DFT results

Task: estimate the r²SCAN with spin–orbit coupling result for Rh5Sc2SiB2 (space group P4/mbm, no. 127) (remark: The undoped crystal's own electrons and holes change the coefficient by 10 μV/K or more up to 10²¹ per cm³ at 300 K, up to 10²¹ at 600 K and up to 10²¹ at 900 K, and the second set's often at heavier doping and lower temperature too. Those values, of which some even have their sign reversed, hang on the overlap, and on giving electrons and holes the same relaxation time. r2SCAN can close a real gap. HSE06 gives these bands no gap).
Answer: undoped Seebeck coefficient with scattering by density of states (300 K) -7 μV/K, undoped Seebeck coefficient with scattering by density of states (600 K) -12 μV/K and undoped Seebeck coefficient with scattering by density of states (900 K) -19 μV/K